Simulation summary

tetragonal BiOCl [P4/nmm] was studied in r2SCAN+D4, where its unit cell volume equals 112.3 Å³ and its number of atoms in the cell equals 6. Within DFT-PBEsol, Sr₂Ti₂Bi₂OF₂ [I4/mmm] is found to have a volume of the conventional unit cell (Z = 2) of 356.4 Å³.